Calculated properties

rhombohedral Ti3Ni4 in R-3 was studied in r2SCAN, where its unit-cell volume (hexagonal axes) equals 539.7 Å³ and its number of formula units Z equals 6.
calcite-type magnesium carbonate was studied in r2SCAN+U, where its unit-cell volume (hexagonal axes) equals 278.4 Å³ and its number of atoms in the cell equals 30.
Within PBEsol, tetragonal FeNiTlS2 in I-4m2 (remark: not the ground state) is found to have a unit-cell volume (Z = 2) of 173.1 Å³ and a volume per atom of 17.31 Å³.
Within PBEsol, rhombohedral ZnAu2PbSn2 in R3m is found to have a unit-cell volume (hexagonal axes) of 426.6 Å³ and a number of formula units Z of 3.
Within r2SCAN+rVV10, monoclinic Bi3SbTe2 in C2/c is found to have a unit-cell volume (Z = 4) of 782.9 Å³.
Within PBEsol, cubic LiGaF4 in P-43m is found to have a unit-cell volume of 75.44 Å³, a number of atoms in the cell of 6 and a volume per atom of 12.57 Å³.
Within PBE, tetragonal LaNi2Si2 in I4/mmm is found to have a unit-cell volume of 164.3 Å³ and a number of atoms in the cell of 10.
monoclinic Ti5Pb in P2/m was studied in HISS, where its unit-cell volume (6 atoms) equals 108.5 Å³.
Within rVV10, ZrTaSnS6 in P3m1 is found to have a unit-cell volume (Z = 1) of 199.4 Å³.
trigonal CdHgTe2 in P3m1 was studied in PBEsol+D3(BJ), where its unit-cell volume equals 134.0 Å³ and its number of formula units Z equals 1.
Within r2SCAN+rVV10, monoclinic CrMo4O15 in Cm is found to have a unit-cell volume (80 atoms) of 1049 Å³.
Ti2NiAl3 in P63/mmc was studied in r2SCAN, where its unit-cell volume equals 177.8 Å³ and its number of atoms in the cell equals 12.
orthorhombic RhNiAl2 in Pmma was studied in PBEsol, where its unit-cell volume equals 100.1 Å³ and its number of formula units Z equals 2.
Within PBEsol, orthorhombic Mg5S3Te2 in Imm2 is found to have a unit-cell volume (20 atoms) of 525.8 Å³.
CsScI3 in P63/mmc was studied in r2SCAN+rVV10, where its unit-cell volume equals 393.3 Å³ and its number of atoms in the cell equals 10.
tetragonal ScInN2 in P4/nmm was studied in r2SCAN, where its unit-cell volume equals 96.14 Å³, its number of formula units Z equals 2 and its volume per atom equals 12.02 Å³.
orthorhombic HoNiCu5 in Pnma was studied in PBE, where its unit-cell volume (Z = 4) equals 395.6 Å³.
Within r2SCAN, orthorhombic Co2RhSn3 in Cmmm is found to have a unit-cell volume (Z = 2) of 211.1 Å³.
Pr2FeCrO6 in P21/c was studied in r2SCAN, where its unit-cell volume equals 236.6 Å³ and its number of atoms in the cell equals 20.
cubic MgZn3S4 in P-43m was studied in r2SCAN+rVV10, where its unit-cell volume equals 160.9 Å³, its number of atoms in the cell equals 8 and its volume per atom equals 20.11 Å³.
Within MACE-MPA-0 (machine-learned potential), tetragonal lanthanum niobate (LaNbO4) in I4_1/a is found to have a unit-cell volume of 348.6 Å³ and a number of atoms in the cell of 24.
rhombohedral TlHgF3 in R3c was studied in r2SCAN, where its unit-cell volume (hexagonal axes, 30 atoms) equals 531.3 Å³ and its volume per atom equals 17.71 Å³.
Within PBEsol, rhombohedral AuCuSn2 in R3 is found to have a unit-cell volume (hexagonal axes) of 736.8 Å³ and a number of formula units Z of 9.
cubic Ga4P3N in P-43m was studied in PBE, where its unit-cell volume equals 146.4 Å³ and its number of atoms in the cell equals 8.